Simulation summary

formula, space group, functional, result
Rh5Pd2Pt5, C2/m, r2SCAN + SOC, MAE per unit volume 3.35 MJ/m³; MAE 0.74 meV per magnetic atom; μ₀H_K 19 T; dimensionless magnetic hardness (κ) 4.54; upper bound on (BH)_max 41 kJ/m³; μ₀M_spin 0.45 T
TlMnBr4, P-1, r2SCAN + SOC, MAE per unit volume 0.47 MJ/m³; MAE 0.53 meV per magnetic atom
LaZrFe10, Pmmm, r2SCAN + SOC, MAE per unit volume 1.22 MJ/m³; MAE 0.14 meV per magnetic atom; μ₀H_K 2.0 T; dimensionless magnetic hardness (κ) 0.80; upper bound on (BH)_max 477 kJ/m³; μ₀M_spin 1.55 T
VFePd2, P4/mmm, r2SCAN + SOC, MAE per unit volume -0.53 MJ/m³; MAE -0.092 meV per magnetic atom; μ₀M_spin 0.15 T